First-principles data

Task: estimate the r²SCAN result for Pd5PtSn4 (Immm).
Answer: ε″ (interband, 0.5 eV) 68, ε″ (interband, 0.75 eV) 43, ε″ (interband, 1 eV) 30, ε″ (interband, 1.25 eV) 24, ε″ (interband, 1.5 eV) 19 and ε″ (interband, 2 eV) 18

Q: What does HSE06 + SOC give for GaSb/AlGaSb (Al fraction 0.6875) (substrate: GaSb(001))?
A: The CBM of Al0.6875Ga0.3125Sb relative to GaSb is 0.442 eV, the VBM of GaSb relative to Al0.6875Ga0.3125Sb is 0.304 eV, the computed energy gap of GaSb is 0.589 eV and the computed energy gap of Al0.6875Ga0.3125Sb is 1.335 eV.

Task: estimate the HSE06 result for perovskite strontium ferrate(IV).
Answer: DOS near EF (about ±0.2 eV) 0.079 states/eV per atom, spin polarization near the Fermi level 100 % and largest on-site spin moment 3.641 μB
In experiments on it, the ordered moment is 2.7 μB (perovskite, for Fe, 77 K, helical spin structure).

Task: estimate the r2SCAN+rVV10 result for Hf0.54Al0.23Si0.23O0.754N0.754 glass (remark: a learned potential made the glass; this method failed its lab check; its conductivities tend to be low).
Answer: harmonic (Allen-Feldman) thermal conductivity at 600 K 0.911 W/mK